Computed values

When Ti2Rh3In2 (space group R-3m, no. 166) is calculated with r2SCAN meta-GGA, the energy above hull is 0.0 meV/atom, the cohesive energy is 5.09 eV/atom, the states at Fermi level is 0.37 per eV per atom, the unenhanced Sommerfeld coefficient is 6.09 mJ/(mol K²) and the density is 8.80 g/cm³.
We ran r2SCAN meta-GGA on Cr2Pd8Ge (space group Immm, no. 71) and found that its energy above hull is 67 meV/atom, its cohesive energy is 4.16 eV/atom, its states at Fermi level is 0.74 per eV per atom, its unenhanced Sommerfeld coefficient is 19.0 mJ/(mol K²) and its density is 10.16 g/cm³.
We ran r2SCAN meta-GGA on Hf3Fe2Pd2As4 (space group Pm, no. 6) and found that its energy above hull is 40 meV/atom, its cohesive energy is 5.08 eV/atom, its states at Fermi level is 0.16 per eV per atom, its unenhanced Sommerfeld coefficient is 4.1 mJ/(mol K²), its density is 10.14 g/cm³ and its formation energy with spin-orbit coupling is -0.709 eV/atom.
We ran r2SCAN+rVV10 on La4Bi2AsSe (space group P2/m, no. 10) and found that its energy above hull is 32 meV/atom, its cohesive energy is 5.15 eV/atom, its states at Fermi level is 0.31 per eV per atom, its unenhanced Sommerfeld coefficient is 5.84 mJ/(mol K²), its density is 7.23 g/cm³ and its formation energy with spin-orbit coupling is -1.670 eV/atom.
When La3AuSn3 (space group C2/m, no. 12) is calculated with r2SCAN meta-GGA, the energy above hull is 27 meV/atom, the cohesive energy is 4.48 eV/atom, the states at Fermi level is 0.46 per eV per atom, the unenhanced Sommerfeld coefficient is 7.56 mJ/(mol K²), the density is 7.82 g/cm³ and the formation energy with spin-orbit coupling is -0.917 eV/atom.
We ran r2SCAN meta-GGA on Au4Al co-doped with Pt (6 of 16 Au sites) and In (1 of 4 Al sites) (remark: it fails the test of stability) and found that its volume change on forming from the elements is -2.67 %, its heat of formation is -0.324 eV/atom and its energy above competing phases is 0.12 eV/atom.
When CsCl-type ScCu is calculated with PET-OMAD-S (machine-learned potential), the mean linear thermal expansion coefficient at 300 K is 14.20 10⁻⁶/K, the mean Grüneisen parameter at 300 K is 1.608, the heat capacity at constant pressure at 300 K is 48.62 J/(mol K) and the entropy at 298.15 K is 73.24 J/(mol K).
We ran r2SCAN meta-GGA on Y2Sc3Se6 (space group C2/m, no. 12) and found that its energy above hull is 4 meV/atom, its cohesive energy is 5.24 eV/atom, its states at Fermi level is 0.47 per eV per atom, its unenhanced Sommerfeld coefficient is 12.1 mJ/(mol K²) and its density is 5.05 g/cm³.
We ran r2SCAN, harmonic on La3Sn (space group Pm-3m, no. 221) and found that its ratio of the lowest phonon gap's upper edge to its lower (1 if there is no gap) by r2SCAN is 1, its zero-point energy by r2SCAN is 13.4 meV per atom and its vibrational entropy at 298 K by r2SCAN is 210.4 J/(mol K).
When IrIn6Bi2 (space group Amm2, no. 38) is calculated with r2SCAN+rVV10, the energy above hull is 54 meV/atom, the cohesive energy is 3.26 eV/atom, the states at Fermi level is 0.44 per eV per atom, the unenhanced Sommerfeld coefficient is 9.36 mJ/(mol K²), the density is 9.46 g/cm³ and the formation energy with spin-orbit coupling is -0.076 eV/atom.
When Sr3AgGa2 (space group Cmmm) is calculated with r2SCAN meta-GGA, the energy above hull is 91 meV/atom, the cohesive energy is 2.66 eV/atom, the states at Fermi level is 0.58 per eV per atom, the unenhanced Sommerfeld coefficient is 8.16 mJ/(mol K²) and the density is 4.82 g/cm³.
We ran r2SCAN meta-GGA on Pd3Pt2Zn (space group Cmmm, no. 65) and found that its energy above hull is 5 meV/atom, its cohesive energy is 4.45 eV/atom, its states at Fermi level is 0.87 per eV per atom, its unenhanced Sommerfeld coefficient is 12.30 mJ/(mol K²), its density is 14.55 g/cm³ and its formation energy with spin-orbit coupling is -0.257 eV/atom.
When RhCuZnIn (space group F-43m) is calculated with r2SCAN meta-GGA, the energy above hull is 110 meV/atom, the cohesive energy is 3.54 eV/atom, the states at Fermi level is 0.39 per eV per atom, the unenhanced Sommerfeld coefficient is 3.68 mJ/(mol K²) and the density is 9.74 g/cm³.
When Mn3O2F4 (space group P4_2/mnm, no. 136) is calculated with r2SCAN+U, the vibrational entropy (50 K) is 9.9 J/(mol K), the vibrational entropy (100 K) is 45.0 J/(mol K), the vibrational entropy (200 K) is 125.1 J/(mol K), the vibrational entropy (298 K) is 191.7 J/(mol K), the vibrational entropy (600 K) is 332.1 J/(mol K) and the vibrational entropy (1000 K) is 442.8 J/(mol K).
We ran r2SCAN+U on scheelite-type YCrO4 and found that its isochoric heat capacity (50 K) is 13.8 J/(mol K), its isochoric heat capacity (100 K) is 45.6 J/(mol K), its isochoric heat capacity (200 K) is 88.8 J/(mol K), its isochoric heat capacity (298 K) is 111.0 J/(mol K), its isochoric heat capacity (600 K) is 136.8 J/(mol K) and its isochoric heat capacity (1000 K) is 144.6 J/(mol K).
When CaZnS2 (space group Pmn2_1, no. 31) is calculated with r2SCAN+rVV10, harmonic, at constant volume, the harmonic heat capacity at 298 K by r2SCAN is 91.6 J/(mol K).
When B2 PdAl is calculated with PET-OMAD-S (machine-learned potential), the mean linear thermal expansion coefficient at 300 K is 14.35 10⁻⁶/K, the mean Grüneisen parameter at 300 K is 2.421, the heat capacity at constant pressure at 300 K is 47.74 J/(mol K) and the entropy at 298.15 K is 65.24 J/(mol K).
In the lab, TiO2 (I41/amd) shows a linear thermal expansion coefficient of 10.2 10⁻⁶/K (anatase, polycrystal), a heat capacity of 56.73 J/(mol K) (anatase) and a standard entropy of 49.92 J/(mol K) (anatase, 298 K). In the lab, TiO2 (rutile, P42/mnm) shows a Grüneisen parameter of 1.65 (293 K). When anatase TiO2 (space group I41/amd) is calculated with DFT (PBEsol), the lowest optical phonon at the zone centre (negative if imaginary) is 139.6 cm⁻¹, the mean linear thermal expansion coefficient at 300 K is 5.021 10⁻⁶/K, the mean Grüneisen parameter at 300 K is 0.997, the heat capacity at constant pressure at 300 K is 56.22 J/(mol K) and the entropy at 298.15 K is 51.93 J/(mol K).
When MgAgGa14 (space group P4/mmm) is calculated with r2SCAN meta-GGA, the energy above hull is 125 meV/atom, the cohesive energy is 2.68 eV/atom, the states at Fermi level is 0.34 per eV per atom, the unenhanced Sommerfeld coefficient is 13.0 mJ/(mol K²) and the density is 6.48 g/cm³.
When Y5Sc4Ga4 (space group I4/m, no. 87) is calculated with r2SCAN meta-GGA, the energy above hull is 49 meV/atom, the cohesive energy is 4.18 eV/atom, the states at Fermi level is 0.72 per eV per atom, the unenhanced Sommerfeld coefficient is 22.0 mJ/(mol K²) and the density is 4.69 g/cm³.
When AgCd2AlS4 (space group I-42m, no. 121) is calculated with r2SCAN meta-GGA, the vibrational entropy (50 K) is 47.2 J/(mol K), the vibrational entropy (100 K) is 107.2 J/(mol K), the vibrational entropy (200 K) is 202.4 J/(mol K), the vibrational entropy (298 K) is 271.2 J/(mol K), the vibrational entropy (600 K) is 403.2 J/(mol K) and the vibrational entropy (1000 K) is 503.2 J/(mol K).
We ran r2SCAN meta-GGA on Ni6SnGe (space group P-6m2) and found that its energy above hull is 50 meV/atom, its cohesive energy is 4.52 eV/atom, its states at Fermi level is 0.52 per eV per atom, its unenhanced Sommerfeld coefficient is 9.76 mJ/(mol K²), its density is 9.55 g/cm³ and its formation energy with spin-orbit coupling is -0.140 eV/atom.
When W2IrRh (space group Cmmm, no. 65) is calculated with PBEsol+DMFT, the electronic heat capacity coefficient γ is 4.100 mJ/(mol K²).
We ran r2SCAN+rVV10 on amorphous Si0.5Ca0.27B0.14Y0.09O0.824N0.527 (remark: a learned potential made the glass) and found that its vibrational entropy at 300 K is 1.82 k_B per atom and its zero-point energy is 95.4 meV/atom.
When PrTaO4 (space group C2/c) is calculated with first-order quasi-harmonic phonons in HSE06 (with r2SCAN's k-mesh correction), the mean linear thermal expansion at 300 K by HSE06 is 9.8 10⁻⁶/K, the mean linear thermal expansion from 300 to 1000 K by HSE06 is 10.8 10⁻⁶/K, the mean Grüneisen parameter at 300 K by HSE06 is 1.69, the thermal pressure coefficient at 300 K by HSE06 is 3.97 MPa/K, the Reuss bulk modulus at 300 K by HSE06 is 129.8 GPa and the heat capacity at constant pressure at 300 K by HSE06 is 117.0 J/(mol K).
When CaNbIr2Al(1 0 0) surface (space group I-4m2, no. 119) (t_film = 8.3 Å) is calculated with PBEsol+DMFT, the electronic heat capacity coefficient γ is 9.210 mJ/(mol K²).
When the (1 1 0) surface of Z phase (NbCrN) (t_film = 6.4 Å) is calculated with PBEsol+DMFT, the electronic heat capacity coefficient γ is 6.417 mJ/(mol K²).
When Sc5TiCo6 (space group Cmmm) is calculated with r2SCAN meta-GGA, the energy above hull is 7 meV/atom, the cohesive energy is 4.75 eV/atom, the states at Fermi level is 0.36 per eV per atom, the unenhanced Sommerfeld coefficient is 10.2 mJ/(mol K²) and the density is 5.75 g/cm³.
When Ti4WIr3 (space group P4/mmm) is calculated with r2SCAN meta-GGA, the energy above hull is 74 meV/atom, the cohesive energy is 6.73 eV/atom, the states at Fermi level is 0.79 per eV per atom, the unenhanced Sommerfeld coefficient is 14.96 mJ/(mol K²), the density is 13.08 g/cm³ and the formation energy with spin-orbit coupling is -0.716 eV/atom.
When boron carbide (B13C2) is calculated with r2SCAN meta-GGA, the isochoric heat capacity (50 K) is 2 J/(mol K), the isochoric heat capacity (100 K) is 16 J/(mol K), the isochoric heat capacity (200 K) is 90 J/(mol K), the isochoric heat capacity (298 K) is 170 J/(mol K), the isochoric heat capacity (600 K) is 296 J/(mol K) and the isochoric heat capacity (1000 K) is 342 J/(mol K).
When amorphous Si0.88Zr0.12O0.412N1.059 is calculated with r2SCAN+rVV10 (remark: a learned potential made the glass), the vibrational entropy at 300 K is 1.40 k_B per atom and the zero-point energy is 105 meV/atom.
When Be2B2O5 (space group Cm, no. 8) is calculated with r2SCAN, harmonic, at constant volume, the harmonic heat capacity at 298 K by r2SCAN is 104.4 J/(mol K).